BaSrSc4S4Se4 (C222) / r²SCAN / mean interatomic distance between strontium and its 8 nearest neighbouring atoms: 3.238 Å